Ni8IrS8 in Fm-3m
functional: r2SCAN+SOC
orbital moment of Ni for a-axis magnetisation: 0.015 μ_B
orbital moment of Ir for a-axis magnetisation: -0.036 μ_B

Rb2CuCl2F4 in I4/mmm
functional: r2SCAN shifted to the HSE06 gap
calculated excess of the optical onset over the energy gap: 0.95 eV
threshold energy for direct absorption of 10 per micrometer: 3.75 eV
linear absorption coefficient (direct transitions, 589 nm): 0.00 per μm
limiting efficiency of a 0.5-micrometre-thick solar cell based on the direct absorption spectrum: 1.0 %

WMnPd₆ in P4/mmm, tetragonal
functional: DFT-r2SCAN
volume per atom: 14.9 Å³ per atom

BaGdAuSe3 in Cmcm
functional: r2SCAN+rVV10
largest local spin moment inside an integration sphere: 6.98 μ_B
E(best non-AM order) − E(best AM order): -0.3 meV per magnetic atom

Pb2MgBr6 in C2/m
functional: DFT-HSE06
calculated energy band gap: 3.79 eV

CuInTeS in R3m, rhombohedral
functional: HSE06+SOC
intrinsic carrier concentration n_i at room temperature: 2.4e+20 cm⁻³
intrinsic carrier concentration n_i at T = 600 K: 2.8e+20 cm⁻³
intrinsic carrier concentration n_i at T = 900 K: 3.5e+20 cm⁻³

Mg₂In₂Se₅ in P-3m1, trigonal, vacant magnesium site (Vac_Mg)
functional: r2SCAN+rVV10 with HSE06 band edges
ε(4+/3+) − E_v: 0.05 eV
E_c − ε(4+/3+): 1.39 eV
ε(3+/2+) − E_v: 0.35 eV
E_c − ε(3+/2+): 1.10 eV
ε(2+/0) − E_v: 0.53 eV
E_c − ε(2+/0): 0.92 eV

HfCuGa₂ in Cmcm, orthorhombic
functional: DFT-r2SCAN
Hf 5d contribution to N(E_F) in states per eV per Hf atom: 0.96
Cu 3d contribution to N(E_F) in states per eV per Cu atom: 0.15
Ga 4s contribution to N(E_F) in states per eV per Ga atom: 0.047
Ga 4p contribution to N(E_F) in states per eV per Ga atom: 0.21

α-strontium phosphate in R-3m, rhombohedral
functional: DFT-r2SCAN
in-plane (ab) electron effective mass: 0.46 m0
electron effective mass along c: 0.54 m0

amorphous As30Se70
functional: r2SCAN+rVV10
remark: a learned potential made the glass; this method failed its lab check; its conductivities tend to be low
Allen–Feldman thermal conductivity κ_AF at T = 600 K: 0.144 W m⁻¹ K⁻¹

β-zinc diphosphide in P2₁/c, monoclinic, free carriers (electrons)
functional: HSE06+SOC
Seebeck coefficient (1e+18 cm⁻³ doping, 300 K): -424 uV/K
Seebeck coefficient (1e+19 cm⁻³ doping, 300 K): -244 uV/K
Seebeck coefficient (1e+20 cm⁻³ doping, 300 K): -145 uV/K
Seebeck coefficient (1e+21 cm⁻³ doping, 300 K): -43 uV/K

α-nickel molybdate in C2/m, monoclinic
functional: r2SCAN+U
Mo–O nearest-neighbor distance: 1.72 Å
Ni–O nearest-neighbor distance: 1.99 Å

Rb₂As₂Se₃S in P1, triclinic
functional: r2SCAN+rVV10
Rb 4p electron count per atom (filled states): 6.0
centre of gravity of the occupied Rb 4p states with respect to the top of the valence band: -10.48 eV
As 4s electron count per atom (filled states): 1.8
centre of gravity of the occupied As 4s states with respect to the top of the valence band: -10.28 eV
As 4p electron count per atom (filled states): 2.9
Se 4p electron count per atom (filled states): 4.6

K₂BaBe₂F₈ in R-3m, rhombohedral
functional: DFT-HSE06
calculated energy band gap: 9.72 eV

LiAlTe₂O₈ in C2/m, monoclinic
functional: DFT-PBEsol
wavenumber of the lowest-lying optical phonon at the Brillouin zone centre (negative if imaginary): 86.95 1/cm
one-third of the trace of the high-frequency dielectric tensor: 3.774
n_∞ (orientational average): 1.943

WNi₆Al in P4/mmm, tetragonal
functional: DFT-r2SCAN
W 5d contribution to N(E_F) in states per eV per W atom: 1.77
Ni 3d contribution to N(E_F) in states per eV per Ni atom: 0.61
Al 3p contribution to N(E_F) in states per eV per Al atom: 0.46

CsCl-type ZnMn, in the unit cell of TaMn
functional: PET-OMat-S (machine-learned potential)
remark: without LO-TO splitting
maximum zone-center phonon frequency (no LO-TO splitting): 204 1/cm

thorium disulfide (ThS₂) in Fm-3m, cubic, neutral thorium self-interstitial (Thᵢ), supercell of 48 atoms
functional: revPBE0
calculated electronic gap between occupied and empty levels: 1.999 eV

Ba₂Sn₆Bi in P-3m1, trigonal
functional: DFT-r2SCAN
Ba 5p electron count per atom (filled states): 6.0
occupied Ba 5p band center relative to the Fermi level: -14.33 eV
Sn 5s electron count per atom (filled states): 1.6
occupied Sn 5s band center relative to the Fermi level: -7.07 eV
Sn 5p electron count per atom (filled states): 2.8
occupied Sn 5p band center relative to the Fermi level: -2.76 eV

Ag₂B₂S₃Se in C2, monoclinic
functional: DFT-HSE06
E_form: -0.28 eV/atom

Ti₅Zn in P-62m, hexagonal
functional: DFT-r2SCAN
mean Bader charge on titanium atoms: 0.24 e
mean Bader charge on zinc atoms: -1.22 e

calcium manganite (CaMnO₃) in Cmcm, orthorhombic
functional: r2SCAN+U
Mn–O nearest-neighbor distance: 1.89 Å
Ca–O nearest-neighbor distance: 2.30 Å

AgSn₂Bi₃ in P3m1, trigonal
functional: r2SCAN+rVV10
net spin moment: 0.00 μ_B/atom

La₄AgAu₃ in Pm, monoclinic
functional: DFT-r2SCAN
optical absorption per unit volume of a small spherical particle in water between 400 and 700 nm: 28 μm²/μm³
optical absorption per unit volume of a small spherical particle in water between 700 and 1350 nm: 5.2 μm²/μm³

BaBi₂W₄O₁₆ in C2/c, monoclinic
functional: r2SCAN+rVV10
volume per atom: 14.0 Å³ per atom

Ru₂VO₆ in Pnnm, orthorhombic
functional: r2SCAN+U
D_calc: 6.23 g cm⁻³
energy above the lowest-energy combination of other phases: 27 meV/atom

Tl₂CaSnCl₆ in R3, rhombohedral
functional: r2SCAN+rVV10
Ca–Cl nearest-neighbor distance: 2.71 Å
Sn–Cl nearest-neighbor distance: 2.79 Å
Tl–Cl nearest-neighbor distance: 3.15 Å

MgInAlTe₄ in I-4, tetragonal, evaluated at temperature T = 300 K
functional: r2SCAN+rVV10
median phonon MFP for thermal transport: 73 nm
median v_g of heat-carrying phonons: 1.6 km/s
median lifetime of heat-carrying phonons: 41 ps

ordered CdTe₀.₅Se₀.₅ in P-4m2, tetragonal, temperature: 300, bands: hse06, carriers: electrons, doping: 19
functional: strained cells' stresses (r2SCAN+rVV10)
P-wave modulus M as provided to AMSET: 66 GPa

La₅RuAg in C2/c, monoclinic
functional: DFT-r2SCAN
volume per atom: 31.2 Å³ per atom

Ti₂TaW₂Mo₄ in C2/m, monoclinic
functional: DFT-r2SCAN
E_form: -0.12 eV/atom

V₂MoCr₂ in R-3m, rhombohedral
functional: DFT-r2SCAN
EFG asymmetry parameter η at the Cr site: 0.00
magnitude of the Cr quadrupole coupling constant: 1.50 MHz
highest nuclear quadrupole resonance frequency of chromium: 0.749 MHz